DFT results

r2SCAN gives ReNa2F7 in C2/c, No. 15 a ΔE_hull of 2 meV atom⁻¹, an energy of cohesion of 4.26 eV atom⁻¹, a ρ_calc of 4.67 g cm⁻³ and a formation energy with SOC of -2.668 eV atom⁻¹. r2SCAN+U predicts that W3MnCs2O12 in R-3m, No. 166 has a ΔE_hull of 3 meV atom⁻¹ and a ρ_calc of 6.72 g cm⁻³. r2SCAN+U predicts that CoFeCm2O6 in P2_1/c, No. 14 has a ΔE_hull of 5 meV atom⁻¹, a ρ_calc of 10.34 g cm⁻³, a net magnetic moment of 9 μB per formula unit and a formation energy with SOC of -2.562 eV atom⁻¹. r2SCAN predicts that Li4RuSbO6 in C2 has a ΔE_hull of 28 meV atom⁻¹, an energy of cohesion of 4.51 eV atom⁻¹, a ρ_calc of 5.08 g cm⁻³ and a formation energy with SOC of -1.822 eV atom⁻¹. r2SCAN+rVV10 predicts that C3H12Ag2Br2N6S3 in P2/c, No. 13 has a ΔE_hull of 53 meV atom⁻¹, an energy of cohesion of 3.82 eV atom⁻¹ and a ρ_calc of 2.89 g cm⁻³. r2SCAN+rVV10 predicts that K2NaHgCl5 in Cmc21 has a ΔE_hull of 43 meV atom⁻¹, an energy of cohesion of 2.90 eV atom⁻¹, a ρ_calc of 3.30 g cm⁻³ and a formation energy with SOC of -1.750 eV atom⁻¹. r2SCAN predicts that InZn2PN4 in Pmn2_1, No. 31 has a ΔE_hull of 0.0 meV atom⁻¹, an energy of cohesion of 3.94 eV atom⁻¹ and a ρ_calc of 6.00 g cm⁻³. r2SCAN+rVV10 gives Er2LaK3Se6 in C2/m, No. 12 (remark: 4f levels left out) a ΔE_hull of 9 meV atom⁻¹ and a ρ_calc of 5.05 g cm⁻³.